Calculated properties

With r²SCAN+U, we obtain for GdFeO3 in Pnma a bulk modulus of 191 GPa. In experiments on it, the bulk modulus is 182 GPa (GdFeO3-type perovskite, isothermal, from high-pressure compression).
With DFT-HSE06, we obtain for ordered Hf0.5Zr1.5Ni in P4mm, #99 a bulk modulus of 128 GPa.
Calculations on Mg2IrSn in P63/mmc with DFT-PBEsol yield a bulk modulus of 102 GPa.
Calculations on YZr3Al8 in P3m1 with PET-OMat-S (machine-learned potential) yield a bulk modulus of 102 GPa.
With PET-OMat-S (machine-learned potential), we obtain for Ru7Co3 in P-6m2, #187 a bulk modulus of 247 GPa.
Calculations on TiTa2Mo6 in P-31m, #162 with DFT-r2SCAN yield a bulk modulus of 237 GPa.
Calculations on Cs2Cu3SbF11 in Cm, #8 with r²SCAN+U yield a bulk modulus of 37 GPa.
With DFT-r2SCAN, we obtain for Mg6RhPt in I4/mmm, #139 a bulk modulus of 59 GPa.
Calculations on perovskite KZnF3 with DFT-r2SCAN yield a bulk modulus of 85 GPa. As measured, it has a bulk modulus of 79.97 GPa (perovskite, 295 K, adiabatic, ultrasonic pulse).
Calculations on Hf2Ni3Si in P63/mmc, #194 with DFT-r2SCAN yield a bulk modulus of 192 GPa.
Calculations on C14H28CoN2O12 in P-1, #2 with r²SCAN+U+rVV10 yield a bulk modulus of 17 GPa.
With DFT-r2SCAN, we obtain for K2CuP2O7 in P-421m, #113 a bulk modulus of 53 GPa.
With PET-MAD-S 1.6 (machine-learned potential), we obtain for Sr4Cu4AsPBi2 in P-6m2, #187 a bulk modulus of 54 GPa.
Calculations on Ni5(PO4)4 in P-1, #2 with r²SCAN+U yield a bulk modulus of 80 GPa.
With DFT-r2SCAN, we obtain for Sr2Pt5Ga4 in Fmmm, #69 a bulk modulus of 111 GPa.
Calculations on Y2HfN2 in Immm, #71 with DFT-r2SCAN yield a bulk modulus of 134 GPa.
With DFT-PBE, we obtain for α-Al2O3 a bulk modulus of 230 GPa. As measured, it has a bulk modulus of 254 GPa (corundum, polycrystal, 298 K).
Calculations on AgPd5Se8 in F-43m, #216 with DFT-r2SCAN yield a bulk modulus of 86 GPa.
Calculations on Nb5Cd in Cmmm with PET-MAD-S 1.6 (machine-learned potential) yield a bulk modulus of 134 GPa.
With DFT-r2SCAN, we obtain for ZrTc in Pm-3m, #221 a bulk modulus of 183 GPa.
Calculations on MnPt2Ni9 in P-3m1, #164 with DFT-PBEsol yield a bulk modulus of 222 GPa.
With DFT-r2SCAN, we obtain for MgTa2B6 in P6/mmm a bulk modulus of 265 GPa.
With EAM (force field), we obtain for Fe2Pd4CuPt in Cmmm, #65 a bulk modulus of 178 GPa.
Calculations on In3GaPSb3 in Pm, #6 with DFT-PBEsol yield a bulk modulus of 48 GPa.